{"compound": "monoclinic Sr4PdAg2", "space_group": "No. 12", "method": "r²SCAN", "E above hull [meV per atom]": 36, "cohesive energy [eV/atom]": 2.76, "electronic density of states at the Fermi level N(EF) [per eV per atom]": 0.42, "γ_band [mJ/(mol K²)]": 7.00, "ρ [g/cm3]": 4.57}
{"compound": "tetragonal BaFeIrP2", "space_group": "No. 119", "method": "r²SCAN", "E above hull [meV per atom]": 30, "cohesive energy [eV/atom]": 5.00, "electronic density of states at the Fermi level N(EF) [per eV per atom]": 0.70, "γ_band [mJ/(mol K²)]": 8.20, "ρ [g/cm3]": 7.58, "energy of formation including the spin-orbit interaction [eV/atom]": -0.876}
{"compound": "tetragonal Sr2Au4GaSi3", "space_group": "No. 115", "method": "r²SCAN", "E above hull [meV per atom]": 13, "cohesive energy [eV/atom]": 3.96, "electronic density of states at the Fermi level N(EF) [per eV per atom]": 0.37, "γ_band [mJ/(mol K²)]": 8.8, "ρ [g/cm3]": 9.18, "energy of formation including the spin-orbit interaction [eV/atom]": -0.571}
{"compound": "CaCuSb", "space_group": "P63/mmc", "method": "r²SCAN", "S_vib(50 K) [J/(mol K)]": 15.0, "S_vib(100 K) [J/(mol K)]": 44.1, "S_vib(200 K) [J/(mol K)]": 87.9, "S_vib(298 K) [J/(mol K)]": 116.1, "S_vib(600 K) [J/(mol K)]": 167.1, "S_vib(1000 K) [J/(mol K)]": 205.2}